Computed values

Crystal, Symmetry, Method, Remark, Result
Hf3GeO8, P-43m, PET-OMAD-S+D3(BJ) (machine-learned potential), -, cell volume V (12 atoms) 124.2 Å³
carbon dioxide-I, -, rev-vdW-DF2, -, unit cell volume (12 atoms) 170.2 Å³
Na4HgAs2, R-3m, WC, -, volume of the unit cell (hexagonal axes) 585.2 Å³; number of atoms in the cell 21
Mg4ZnCdSe6, C2/m, r2SCAN, -, cell volume 496.0 Å³; number of atoms in the cell 24
Sc2InY2N5, I4mm, HSEsol, -, volume of the conventional unit cell 253.3 Å³; number of formula units Z 2; volume per atom 12.66 Å³
W3Mn3Pt2, P-6m2, PBE, -, cell volume V 112.9 Å³; number of formula units Z 1
CaZn(CO3)2, I-42d, r2SCAN, -, unit cell volume 454.8 Å³; number of atoms in the cell 40
hafnium silicate (HfSiO4), P21, PBEsol, -, cell volume 499.6 Å³; number of atoms in the cell 24
RbH3P2O6, P-1, r2SCAN, -, conventional cell volume (24 atoms) 318.5 Å³
V3MnPd12, P4/mmm, r2SCAN, -, unit cell volume 234.6 Å³; number of atoms in the cell 16
LiSrP, P63/mmc, HSE06, -, unit cell volume (6 atoms) 132.3 Å³
ZrRh2Ni, P4/mmm, AM05, -, cell volume V (4 atoms) 56.49 Å³
Rh2Pt7, P-31m, PET-MAD-S 1.6 (machine-learned potential), -, conventional cell volume (9 atoms) 135.3 Å³
tetragonal perovskite BTO, -, PBEsol, -, volume of the conventional unit cell (Z = 1) 63.77 Å³; volume per atom 12.75 Å³
Ga2GeTe, I-42d, HSE06+D3, -, unit cell volume 409.4 Å³; number of formula units Z 4; volume per atom 25.59 Å³
ZnGa2Te4, Fmm2, PET-OMat-S (machine-learned potential), -, cell volume (Z = 4) 883.0 Å³; volume per atom 31.53 Å³
PdAl6, P4/mmm, HSE06, -, cell volume V (Z = 1) 118.4 Å³; volume per atom 16.91 Å³
Y5ZrP6, C2/m, r2SCAN, -, conventional cell volume 528.0 Å³; number of formula units Z 2
uranium nitride (UN), Fm-3m, vdW-DF3-opt2, -, conventional cell volume 113.6 Å³; number of formula units Z 4
Au3InBi, P3m1, r2SCAN, -, unit-cell volume 116.1 Å³; number of formula units Z 1
Er3Ni13B2, P6/mmm, PBE, -, unit cell volume 227.0 Å³; number of formula units Z 1
Sr6AlFeO2, Fm-3m, LDA, doubtful, volume of the conventional unit cell 977.9 Å³; number of atoms in the cell 40
SnMoS4, P2/m, rev-vdW-DF2, -, unit cell volume (6 atoms) 123.8 Å³
NaZn2GaSe4, I-42m, r2SCAN+rVV10, -, conventional cell volume 388.6 Å³; number of formula units Z 2